DFT-r2SCAN run on 24R-SiC (space group R3m) (remark: signs depend on the cell's orientation) finished: piezoelectric matrix element d15 (strain-charge form) = 0.2 pC/N, piezoelectric matrix element d22 (strain-charge form) = 0.0 pC/N, piezoelectric matrix element d31 (strain-charge form) = 0.0 pC/N, piezoelectric matrix element d33 (strain-charge form) = 0.0 pC/N
DFT-r2SCAN run on tantalum mononitride (space group I4_1md) (remark: signs depend on the cell's orientation) finished: piezoelectric matrix element d15 (strain-charge form) = -0.2 pC/N, piezoelectric matrix element d31 (strain-charge form) = 1.0 pC/N, piezoelectric matrix element d33 (strain-charge form) = -2.5 pC/N
r²SCAN+rVV10 and r²SCAN run on GaSeS (space group P1) (remark: signs depend on the cell's orientation) finished: piezoelectric matrix element d31 (strain-charge form) = 0.5 pC/N, piezoelectric matrix element d32 (strain-charge form) = 6.8 pC/N, piezoelectric matrix element d33 (strain-charge form) = 3.5 pC/N, piezoelectric matrix element d34 (strain-charge form) = -1.3 pC/N, piezoelectric matrix element d35 (strain-charge form) = 6.8 pC/N, piezoelectric matrix element d36 (strain-charge form) = 12.1 pC/N
r²SCAN+U and HSE06 run on MnPtSbO6 (space group Pc) (remark: signs depend on the cell's orientation) finished: piezoelectric matrix element d31 (strain-charge form) = 2.0 pC/N, piezoelectric matrix element d32 (strain-charge form) = 2.4 pC/N, piezoelectric matrix element d33 (strain-charge form) = -3.1 pC/N, piezoelectric matrix element d35 (strain-charge form) = -1.3 pC/N
DFT-r2SCAN run on La2Bi4O9 (space group C2) (remark: signs depend on the cell's orientation) finished: piezoelectric matrix element d34 (strain-charge form) = 17.9 pC/N, piezoelectric matrix element d36 (strain-charge form) = 46.2 pC/N
r²SCAN+rVV10 and r²SCAN run on La3AuSiSe7 (space group P63) (remark: signs depend on the cell's orientation) finished: piezoelectric matrix element d14 (strain-charge form) = -2.2 pC/N, piezoelectric matrix element d15 (strain-charge form) = -7.7 pC/N, piezoelectric matrix element d31 (strain-charge form) = -5.0 pC/N, piezoelectric matrix element d33 (strain-charge form) = 7.5 pC/N
r²SCAN+rVV10 and r²SCAN run on LaPdBi (space group F-43m) (remark: signs depend on the cell's orientation) finished: piezoelectric matrix element d14 (strain-charge form) = 5.9 pC/N
DFT-r2SCAN run on Al17O21N3 (space group P1) (remark: signs depend on the cell's orientation) finished: piezoelectric matrix element d11 (strain-charge form) = -0.2 pC/N, piezoelectric matrix element d12 (strain-charge form) = 0.3 pC/N, piezoelectric matrix element d13 (strain-charge form) = -0.2 pC/N, piezoelectric matrix element d14 (strain-charge form) = -0.1 pC/N, piezoelectric matrix element d15 (strain-charge form) = 0.3 pC/N, piezoelectric matrix element d16 (strain-charge form) = 0.1 pC/N
DFT-r2SCAN run on BaAl4O7 (space group Pmn2_1) (remark: signs depend on the cell's orientation) finished: piezoelectric matrix element d15 (strain-charge form) = 3.5 pC/N, piezoelectric matrix element d24 (strain-charge form) = 11.1 pC/N, piezoelectric matrix element d31 (strain-charge form) = 1.7 pC/N, piezoelectric matrix element d32 (strain-charge form) = -0.1 pC/N, piezoelectric matrix element d33 (strain-charge form) = 16.4 pC/N
r²SCAN+rVV10 and r²SCAN run on rhombohedral indium monoselenide (remark: signs depend on the cell's orientation) finished: piezoelectric matrix element d15 (strain-charge form) = 4.1 pC/N, piezoelectric matrix element d22 (strain-charge form) = -0.1 pC/N, piezoelectric matrix element d31 (strain-charge form) = 0.3 pC/N, piezoelectric matrix element d33 (strain-charge form) = -0.2 pC/N
r²SCAN+rVV10 and r²SCAN run on Cd2TeS (space group I-42d) (remark: signs depend on the cell's orientation) finished: piezoelectric matrix element d14 (strain-charge form) = -9.2 pC/N, piezoelectric matrix element d36 (strain-charge form) = -7.8 pC/N
r²SCAN and HSE06 run on BaCrSeO6 (space group C2) (remark: signs depend on the cell's orientation) finished: piezoelectric matrix element d14 (strain-charge form) = 18.5 pC/N, piezoelectric matrix element d16 (strain-charge form) = 24.1 pC/N, piezoelectric matrix element d21 (strain-charge form) = -0.4 pC/N, piezoelectric matrix element d22 (strain-charge form) = 1.3 pC/N, piezoelectric matrix element d23 (strain-charge form) = 1.0 pC/N, piezoelectric matrix element d25 (strain-charge form) = -0.4 pC/N
DFT-r2SCAN run on Au3AsS3 (space group R3c) (remark: signs depend on the cell's orientation) finished: piezoelectric matrix element d15 (strain-charge form) = -10.0 pC/N, piezoelectric matrix element d22 (strain-charge form) = -1.6 pC/N, piezoelectric matrix element d31 (strain-charge form) = 2.9 pC/N, piezoelectric matrix element d33 (strain-charge form) = -12.8 pC/N
r²SCAN+rVV10 and r²SCAN run on ordered In0.875Ga0.125P (space group F-43m) (remark: signs depend on the cell's orientation) finished: piezoelectric matrix element d14 (strain-charge form) = -0.3 pC/N
r²SCAN+U and HSE06 run on MnGaMoO6 (space group P42nm) (remark: signs depend on the cell's orientation) finished: piezoelectric matrix element d15 (strain-charge form) = -2.2 pC/N, piezoelectric matrix element d31 (strain-charge form) = -0.5 pC/N, piezoelectric matrix element d33 (strain-charge form) = 0.4 pC/N
DFT-r2SCAN run on δ-tantalum oxynitride (remark: signs depend on the cell's orientation) finished: piezoelectric matrix element d15 (strain-charge form) = -33.1 pC/N, piezoelectric matrix element d31 (strain-charge form) = -2.2 pC/N, piezoelectric matrix element d33 (strain-charge form) = -2.0 pC/N
r²SCAN+rVV10 and r²SCAN run on InGaTe3 (space group Cc) (remark: signs depend on the cell's orientation) finished: piezoelectric matrix element d11 (strain-charge form) = -4.4 pC/N, piezoelectric matrix element d12 (strain-charge form) = 3.0 pC/N, piezoelectric matrix element d13 (strain-charge form) = 1.0 pC/N, piezoelectric matrix element d15 (strain-charge form) = -3.4 pC/N, piezoelectric matrix element d24 (strain-charge form) = 9.6 pC/N, piezoelectric matrix element d26 (strain-charge form) = 7.5 pC/N
DFT-r2SCAN run on Nb2RuPdSn2 (space group I-42d) (remark: signs depend on the cell's orientation) finished: piezoelectric matrix element d14 (strain-charge form) = 13.5 pC/N, piezoelectric matrix element d36 (strain-charge form) = 15.5 pC/N
DFT-r2SCAN run on Lu5Y11O24 (space group P1) (remark: signs depend on the cell's orientation) finished: piezoelectric matrix element d31 (strain-charge form) = 0.0 pC/N, piezoelectric matrix element d32 (strain-charge form) = 0.0 pC/N, piezoelectric matrix element d33 (strain-charge form) = 0.0 pC/N, piezoelectric matrix element d34 (strain-charge form) = -0.2 pC/N, piezoelectric matrix element d35 (strain-charge form) = 0.0 pC/N, piezoelectric matrix element d36 (strain-charge form) = 0.0 pC/N
r²SCAN+U and HSE06 run on MgV4O8 (space group Pm) (remark: signs depend on the cell's orientation) finished: piezoelectric matrix element d11 (strain-charge form) = 0.5 pC/N, piezoelectric matrix element d12 (strain-charge form) = -2.3 pC/N, piezoelectric matrix element d13 (strain-charge form) = 1.7 pC/N, piezoelectric matrix element d15 (strain-charge form) = -1.4 pC/N, piezoelectric matrix element d24 (strain-charge form) = -2.3 pC/N, piezoelectric matrix element d26 (strain-charge form) = -13.8 pC/N
DFT-r2SCAN run on CaTiTeO6 (space group P312) (remark: signs depend on the cell's orientation) finished: piezoelectric matrix element d14 (strain-charge form) = 3.4 pC/N, piezoelectric matrix element d22 (strain-charge form) = 1.2 pC/N
DFT-r2SCAN run on Bi14Mo5O36 (space group C2) (remark: signs depend on the cell's orientation) finished: piezoelectric matrix element d34 (strain-charge form) = -2.4 pC/N, piezoelectric matrix element d36 (strain-charge form) = -0.8 pC/N
r²SCAN+rVV10 and r²SCAN run on FeTa2S6 (space group Cm) (remark: signs depend on the cell's orientation) finished: piezoelectric matrix element d11 (strain-charge form) = 4.7 pC/N, piezoelectric matrix element d12 (strain-charge form) = -4.7 pC/N, piezoelectric matrix element d13 (strain-charge form) = 0.6 pC/N, piezoelectric matrix element d15 (strain-charge form) = 1.4 pC/N, piezoelectric matrix element d24 (strain-charge form) = 0.8 pC/N, piezoelectric matrix element d26 (strain-charge form) = -9.7 pC/N
DFT-r2SCAN run on LaAuSn (space group F-43m) (remark: signs depend on the cell's orientation) finished: piezoelectric matrix element d14 (strain-charge form) = 13.1 pC/N